Calculated properties

Ga$_{3}$Sr$_{3}$Ge$_{2}$SbO$_{14}$ (P321, #150), +3% (0001) biaxial strain | r2SCAN+D3(BJ) (remark: without LO-TO splitting) | highest phonon wavenumber at q = 0 (without LO–TO splitting) 817 cm-1
Cu2CdSiSe4 (I-42m) | r2SCANh (remark: without LO-TO splitting) | highest phonon wavenumber at q = 0 (without LO–TO splitting) 419 cm-1
VClBr$_{3}$ (Pmn2$_{1}$, #31) | r2SCAN+D3(BJ) (remark: without LO-TO splitting) | highest phonon wavenumber at q = 0 (without LO–TO splitting) 468 cm-1
RbCuSe (P63/mmc) | r2SCAN (remark: without LO-TO splitting) | highest phonon wavenumber at q = 0 (without LO–TO splitting) 182 cm-1
HfCaSiO$_{5}$ (C2/c, #15) | r2SCAN (remark: has imaginary modes; without LO-TO splitting) | highest phonon wavenumber at q = 0 (without LO–TO splitting) 982 cm-1
ordered K$_{2}$S$_{0.5}$Te$_{0.5}$ (R$\bar{3}$m, #166) | r2SCAN (remark: without LO-TO splitting) | highest phonon wavenumber at q = 0 (without LO–TO splitting) 180 cm-1
yttrium scandium nitride Y$_{5}$ScN$_{6}$ (C2/m, #12) | r2SCAN (remark: without LO-TO splitting) | highest phonon wavenumber at q = 0 (without LO–TO splitting) 586 cm-1
Bi$_{2}$CF$_{2}$ (P$\bar{3}$m1, #164) | SevenNet-0 (machine-learned potential) (remark: without LO-TO splitting) | highest phonon wavenumber at q = 0 (without LO–TO splitting) 422 cm-1
magnesium gold tin telluride MgAu$_{2}$SnTe$_{4}$ (I$\bar{4}$, #82) | LDA (remark: without LO-TO splitting) | highest phonon wavenumber at q = 0 (without LO–TO splitting) 254 cm-1
potassium vanadium oxide K$_{3}$V$_{5}$O$_{14}$ (P31m, #157) | r2SCAN (remark: without LO-TO splitting) | highest phonon wavenumber at q = 0 (without LO–TO splitting) 1012 cm-1
palladium platinum hydride PdPtH$_{6}$ (R$\bar{3}$, #148), +1.6% (10$\bar{1}$0) biaxial strain | SevenNet-l3i5 (machine-learned potential) (remark: without LO-TO splitting) | highest phonon wavenumber at q = 0 (without LO–TO splitting) 1661 cm-1
Pd-In compound Pd$_{3}$In$_{7}$ (Im$\bar{3}$m, #229) | r2SCAN (remark: without LO-TO splitting) | highest phonon wavenumber at q = 0 (without LO–TO splitting) 191 cm-1